Calculations on CsYZnSe3 [#63] with MS2 yield a unit cell volume (Z = 4) of 726.2 Å³.
With SevenNet-0 (machine-learned potential), we obtain for CoPt4Ni3Si4 [#6] a unit cell volume of 155.1 Å³ and a number of formula units Z of 1.
Calculations on Hf3Ti2S5Se5 [#8] with r²SCAN+rVV10 yield a unit cell volume of 685.3 Å³ and a number of formula units Z of 2.
With r²SCAN+D3(BJ), we obtain for Y4SeS2 [#166] a unit cell volume (hexagonal axes) of 500.3 Å³ and a number of atoms in the cell of 21.
With PET-OMat-S (machine-learned potential), we obtain for MgCd2Be2Te5 [#119] a unit cell volume (20 atoms) of 600.6 Å³ and a volume per atom of 30.03 Å³.
Calculations on BAl3As4 [#38] with MACE-MPA-0 (machine-learned potential) yield a unit cell volume (Z = 2) of 338.4 Å³.
With DFT-PBE, we obtain for BaCuGaP2 [#119] a unit cell volume of 207.2 Å³, a number of formula units Z of 2 and a volume per atom of 20.72 Å³.
With DFT-r2SCAN, we obtain for indium vanadate [#63] a unit cell volume (24 atoms) of 325.4 Å³.